melt-quenched amorphous La2O3-TiO2-ZrO2-Ta2O5 (molar ratio 44.4:37:14.8:3.7) / r2SCAN+rVV10 (remark: a learned potential made the glass) / isochoric specific heat capacity from harmonic phonons at 100 K 0.179 kJ/(kg K) / isochoric specific heat capacity from harmonic phonons at 150 K 0.258 kJ/(kg K) / isochoric specific heat capacity from harmonic phonons at 200 K 0.316 kJ/(kg K) / isochoric specific heat capacity from harmonic phonons at 250 K 0.356 kJ/(kg K) / isochoric specific heat capacity from harmonic phonons at room temperature 0.384 kJ/(kg K) / isochoric specific heat capacity from harmonic phonons at 400 K 0.420 kJ/(kg K)
SrGd2PtO5 in P4/mbm, no. 127 / r2SCAN / O 2p orbital occupancy per atom 5.0 / centre of gravity of the occupied O 2p states with respect to the top of the valence band -3.23 eV
CdSn2GeSe4 in R3m / r2SCAN / enthalpy of formation -0.40 eV atom⁻¹
L12 ScIr3 / HISS / theoretical energy band gap 0.00 eV
MgAl2PbO6 in R3, no. 146 / PBEsol / lowest Γ-point phonon frequency excluding acoustic modes (imaginary reported as negative) 165.6 cm^-1 / mean clamped-ion dielectric constant 4.654 / polarization-averaged long-wavelength refractive index 2.157
Ga4P2AsSb in P3m1, no. 156 / MACE-MPA-0 (machine-learned potential) (remark: without LO-TO splitting) / maximum zone-center phonon frequency (no LO-TO splitting) 352 cm^-1
K2Ce2MgSe6 in C2/m, no. 12 / r2SCAN+rVV10 / volume per atom 30.8 Å³/atom
YIn3/In2AsP(001) interface / r2SCAN / specific interface energy γi 0.06 J m⁻²
Sr2GeTe2S2 in P21/m, no. 11, mobile holes (h⁺) / r2SCAN with spin–orbit coupling (remark: The undoped crystal's own electrons and holes change the coefficient by 10 μV/K or more up to 10¹⁸ per cm³ at 600 K and up to 10¹⁹ at 900 K, and the second set's often at heavier doping and lower temperature too. Those values hang on the gap, and on giving electrons and holes the same relaxation time. r2SCAN usually makes a gap too narrow. HSE06 gives these bands a gap of 0.99 eV) / Seebeck coefficient α for a doping density of 1e+18/cm³ at room temperature 408 μV/K / Seebeck coefficient α for a doping density of 1e+19/cm³ at room temperature 218 μV/K / Seebeck coefficient α for a doping density of 1e+20/cm³ at room temperature 78 μV/K
ErAgS2 in I41md, no. 109, mobile electrons / r2SCAN with spin–orbit coupling / maximum PF/τ at room temperature 8.4 ×10¹⁰ W/(m K² s) / maximum PF/τ at 600 K 25 ×10¹⁰ W/(m K² s) / maximum PF/τ at 900 K 46 ×10¹⁰ W/(m K² s)
Tb3O2(SeO3)2Cl in Pnma, no. 62 / r2SCAN / electron DOS mass mde 4.5 m_0 / Nc at room temperature 2.4e+20 per cm³ / ΔE to next CB 0.00 eV / valence-band hole effective mass 2.5 m_0 / hole density-of-states effective mass 5.0 m_0 / valence-band effective DOS at room temperature 2.8e+20 per cm³
cubic KTaO3, [001], [110] shear strain component = +3.6% / HSE06 / theoretical energy band gap 3.43 eV; vs measured: KTaO3 (Pm-3m): band gap 3.6 eV (n-type)
SrCuZn2 in R3m / r2SCAN / density of electronic states at εF 0.42 per eV per atom
HfTiZnN in Cmcm / r2SCAN / total DOS at the Fermi energy calculated with SOC 0.45 per eV per atom / E_coh with spin-orbit coupling 5.41 eV atom⁻¹
Zr3In in Pm-3m / r2SCAN / enthalpy of formation -0.30 eV atom⁻¹
TiIrSn in F-43m / r2SCAN / elastic modulus c11 221 GPa / elastic modulus c12 126 GPa / elastic modulus c44 39.1 GPa